* Ti3Pd2Cu2As4 (Pm): r²SCAN Fermi-level DOS projected onto Ti 3d orbitals (per eV per Ti atom) 1.20, Fermi-level DOS projected onto Pd 4d orbitals (per eV per Pd atom) 0.23, Fermi-level DOS projected onto Cu 3d orbitals (per eV per Cu atom) 0.099, Fermi-level DOS projected onto As 4s orbitals (per eV per As atom) 0.013, Fermi-level DOS projected onto As 4p orbitals (per eV per As atom) 0.14
* Mg3ZnSn3 (Cmmm): r²SCAN Fermi-level DOS projected onto Zn 3d orbitals (per eV per Zn atom) 0.007, Fermi-level DOS projected onto Sn 5s orbitals (per eV per Sn atom) 0.057, Fermi-level DOS projected onto Sn 5p orbitals (per eV per Sn atom) 0.47
* Nb2NiS4 (C2/m): r²SCAN Fermi-level DOS projected onto Ni 3d orbitals (per eV per Ni atom) 0.52, Fermi-level DOS projected onto Nb 4d orbitals (per eV per Nb atom) 1.09, Fermi-level DOS projected onto S 3p orbitals (per eV per S atom) 0.14
* Fe5IrPt4 (Pmmm): r²SCAN Fermi-level DOS projected onto Fe 3d orbitals (per eV per Fe atom) 0.45, Fermi-level DOS projected onto Ir 5d orbitals (per eV per Ir atom) 0.34, Fermi-level DOS projected onto Pt 5d orbitals (per eV per Pt atom) 0.21
* FeBi2 (I4/mcm): r²SCAN Fermi-level DOS projected onto Fe 3d orbitals (per eV per Fe atom) 0.73, Fermi-level DOS projected onto Bi 6s orbitals (per eV per Bi atom) 0.034, Fermi-level DOS projected onto Bi 6p orbitals (per eV per Bi atom) 0.31
* Cu2HgSnTe4 (I-42m): r2SCAN+rVV10 Fermi-level DOS projected onto Cu 3d orbitals (per eV per Cu atom) 0.027, Fermi-level DOS projected onto Hg 5d orbitals (per eV per Hg atom) 0.003, Fermi-level DOS projected onto Sn 5s orbitals (per eV per Sn atom) 0.005, Fermi-level DOS projected onto Sn 5p orbitals (per eV per Sn atom) 0.003, Fermi-level DOS projected onto Te 5s orbitals (per eV per Te atom) 0.001, Fermi-level DOS projected onto Te 5p orbitals (per eV per Te atom) 0.034
* Rh9Ir2Pt (P4/mmm): r²SCAN Fermi-level DOS projected onto Rh 4d orbitals (per eV per Rh atom) 1.17, Fermi-level DOS projected onto Ir 5d orbitals (per eV per Ir atom) 1.09, Fermi-level DOS projected onto Pt 5d orbitals (per eV per Pt atom) 0.79
* MoCrFe (Imma): r²SCAN Fermi-level DOS projected onto Mo 4d orbitals (per eV per Mo atom) 1.07, Fermi-level DOS projected onto Cr 3d orbitals (per eV per Cr atom) 0.95, Fermi-level DOS projected onto Fe 3d orbitals (per eV per Fe atom) 0.86
* Ti5VCo6 (Immm): r²SCAN Fermi-level DOS projected onto Ti 3d orbitals (per eV per Ti atom) 0.58, Fermi-level DOS projected onto V 3d orbitals (per eV per V atom) 0.81, Fermi-level DOS projected onto Co 3d orbitals (per eV per Co atom) 0.18
* Th2AlSi2 (Immm): r²SCAN Fermi-level DOS projected onto Th 6d orbitals (per eV per Th atom) 0.55, Fermi-level DOS projected onto Th 5f orbitals (per eV per Th atom) 0.32, Fermi-level DOS projected onto Al 3p orbitals (per eV per Al atom) 0.17, Fermi-level DOS projected onto Si 3p orbitals (per eV per Si atom) 0.17
* Sc12Co6Ge (Im-3): r²SCAN Fermi-level DOS projected onto Sc 3d orbitals (per eV per Sc atom) 0.38, Fermi-level DOS projected onto Co 3d orbitals (per eV per Co atom) 0.27, Fermi-level DOS projected onto Ge 4s orbitals (per eV per Ge atom) 0.004, Fermi-level DOS projected onto Ge 4p orbitals (per eV per Ge atom) 0.087
* MgCuAuIn (F-43m): r²SCAN Fermi-level DOS projected onto Cu 3d orbitals (per eV per Cu atom) 0.055, Fermi-level DOS projected onto Au 5d orbitals (per eV per Au atom) 0.059, Fermi-level DOS projected onto In 5s orbitals (per eV per In atom) 0.064, Fermi-level DOS projected onto In 5p orbitals (per eV per In atom) 0.40
* SrAg2Ge2 (I4/mmm): r²SCAN Fermi-level DOS projected onto Sr 4d orbitals (per eV per Sr atom) 0.25, Fermi-level DOS projected onto Ag 4d orbitals (per eV per Ag atom) 0.073, Fermi-level DOS projected onto Ge 4s orbitals (per eV per Ge atom) 0.036, Fermi-level DOS projected onto Ge 4p orbitals (per eV per Ge atom) 0.42
* Sc3Mg3PdAu2 (P-62m): r²SCAN Fermi-level DOS projected onto Sc 3d orbitals (per eV per Sc atom) 1.64, Fermi-level DOS projected onto Pd 4d orbitals (per eV per Pd atom) 0.15, Fermi-level DOS projected onto Au 5d orbitals (per eV per Au atom) 0.076
* ScZrNi2Al4 (Amm2): r²SCAN Fermi-level DOS projected onto Sc 3d orbitals (per eV per Sc atom) 0.35, Fermi-level DOS projected onto Zr 4d orbitals (per eV per Zr atom) 0.59, Fermi-level DOS projected onto Ni 3d orbitals (per eV per Ni atom) 0.19, Fermi-level DOS projected onto Al 3p orbitals (per eV per Al atom) 0.12
* Rh3Al4 (R-3m): r²SCAN Fermi-level DOS projected onto Rh 4d orbitals (per eV per Rh atom) 0.52, Fermi-level DOS projected onto Al 3p orbitals (per eV per Al atom) 0.33
* Ba6Au3N2 (I4/mmm): r²SCAN Fermi-level DOS projected onto Ba 5d orbitals (per eV per Ba atom) 0.56, Fermi-level DOS projected onto Au 5d orbitals (per eV per Au atom) 0.023, Fermi-level DOS projected onto N 2p orbitals (per eV per N atom) 0.21
* PtInTe4 (C2/m): r2SCAN+rVV10 Fermi-level DOS projected onto Pt 5d orbitals (per eV per Pt atom) 0.13, Fermi-level DOS projected onto In 5s orbitals (per eV per In atom) 0.028, Fermi-level DOS projected onto In 5p orbitals (per eV per In atom) 0.091, Fermi-level DOS projected onto Te 5s orbitals (per eV per Te atom) 0.016, Fermi-level DOS projected onto Te 5p orbitals (per eV per Te atom) 0.47
* TlPd2F8 (C2/c): r²SCAN Fermi-level DOS projected onto Tl 6s orbitals (per eV per Tl atom) 0.084, Fermi-level DOS projected onto Tl 6p orbitals (per eV per Tl atom) 0.005, Fermi-level DOS projected onto Pd 4d orbitals (per eV per Pd atom) 0.68, Fermi-level DOS projected onto F 2p orbitals (per eV per F atom) 0.072
* ScCu4ZnAl2 (R-3m): r²SCAN Fermi-level DOS projected onto Sc 3d orbitals (per eV per Sc atom) 1.22, Fermi-level DOS projected onto Cu 3d orbitals (per eV per Cu atom) 0.11, Fermi-level DOS projected onto Zn 3d orbitals (per eV per Zn atom) 0.013, Fermi-level DOS projected onto Al 3p orbitals (per eV per Al atom) 0.51
* Ba2Ag2Au15 (R-3m): r²SCAN Fermi-level DOS projected onto Ba 5d orbitals (per eV per Ba atom) 0.28, Fermi-level DOS projected onto Ag 4d orbitals (per eV per Ag atom) 0.018, Fermi-level DOS projected onto Au 5d orbitals (per eV per Au atom) 0.058
* YFe2Co2B (Cmm2): r²SCAN Fermi-level DOS projected onto Y 4d orbitals (per eV per Y atom) 0.19, Fermi-level DOS projected onto Fe 3d orbitals (per eV per Fe atom) 0.29, Fermi-level DOS projected onto Co 3d orbitals (per eV per Co atom) 0.63, Fermi-level DOS projected onto B 2p orbitals (per eV per B atom) 0.11
* Ba2ScHfS6 (Fm-3m): r2SCAN+rVV10 Fermi-level DOS projected onto Ba 5d orbitals (per eV per Ba atom) 0.068, Fermi-level DOS projected onto Sc 3d orbitals (per eV per Sc atom) 0.009, Fermi-level DOS projected onto Hf 5d orbitals (per eV per Hf atom) 0.009, Fermi-level DOS projected onto S 3p orbitals (per eV per S atom) 0.62
* Sn3Se4 (R-3m): r2SCAN+rVV10 Fermi-level DOS projected onto Sn 5s orbitals (per eV per Sn atom) 0.23, Fermi-level DOS projected onto Sn 5p orbitals (per eV per Sn atom) 0.099, Fermi-level DOS projected onto Se 4p orbitals (per eV per Se atom) 0.35
* PtCu2Zn (I-4m2): r²SCAN Fermi-level DOS projected onto Pt 5d orbitals (per eV per Pt atom) 0.19, Fermi-level DOS projected onto Cu 3d orbitals (per eV per Cu atom) 0.089, Fermi-level DOS projected onto Zn 3d orbitals (per eV per Zn atom) 0.008
* Sc2ZrRu (Imm2): r²SCAN Fermi-level DOS projected onto Sc 3d orbitals (per eV per Sc atom) 0.73, Fermi-level DOS projected onto Zr 4d orbitals (per eV per Zr atom) 0.85, Fermi-level DOS projected onto Ru 4d orbitals (per eV per Ru atom) 0.21
* Ce3Sn5 (Cmcm): r²SCAN Fermi-level DOS projected onto Ce 5d orbitals (per eV per Ce atom) 0.64, Fermi-level DOS projected onto Ce 4f orbitals (per eV per Ce atom) 0.74, Fermi-level DOS projected onto Sn 5s orbitals (per eV per Sn atom) 0.071, Fermi-level DOS projected onto Sn 5p orbitals (per eV per Sn atom) 0.36
* VMnFe2 (P4/mmm): r²SCAN Fermi-level DOS projected onto V 3d orbitals (per eV per V atom) 0.37, Fermi-level DOS projected onto Mn 3d orbitals (per eV per Mn atom) 0.75, Fermi-level DOS projected onto Fe 3d orbitals (per eV per Fe atom) 0.63
* Zr2Cu4As5 (I4/mmm): r²SCAN Fermi-level DOS projected onto Zr 4d orbitals (per eV per Zr atom) 0.45, Fermi-level DOS projected onto Cu 3d orbitals (per eV per Cu atom) 0.084, Fermi-level DOS projected onto As 4s orbitals (per eV per As atom) 0.022, Fermi-level DOS projected onto As 4p orbitals (per eV per As atom) 0.18
* BaLa2YRu (P4/mmm): r²SCAN Fermi-level DOS projected onto Ba 5d orbitals (per eV per Ba atom) 0.82, Fermi-level DOS projected onto La 5d orbitals (per eV per La atom) 0.94, Fermi-level DOS projected onto La 4f orbitals (per eV per La atom) 0.11, Fermi-level DOS projected onto Y 4d orbitals (per eV per Y atom) 0.63, Fermi-level DOS projected onto Ru 4d orbitals (per eV per Ru atom) 0.31
* Ba2CaBiO6 (R-3): r²SCAN Fermi-level DOS projected onto Ba 5d orbitals (per eV per Ba atom) 0.061, Fermi-level DOS projected onto Ca 3d orbitals (per eV per Ca atom) 0.024, Fermi-level DOS projected onto Bi 6s orbitals (per eV per Bi atom) 0.001, Fermi-level DOS projected onto Bi 6p orbitals (per eV per Bi atom) 0.009, Fermi-level DOS projected onto O 2p orbitals (per eV per O atom) 0.95
* Y2Pt7Ga12 (P-6): r²SCAN Fermi-level DOS projected onto Y 4d orbitals (per eV per Y atom) 0.38, Fermi-level DOS projected onto Pt 5d orbitals (per eV per Pt atom) 0.13, Fermi-level DOS projected onto Ga 4s orbitals (per eV per Ga atom) 0.031, Fermi-level DOS projected onto Ga 4p orbitals (per eV per Ga atom) 0.15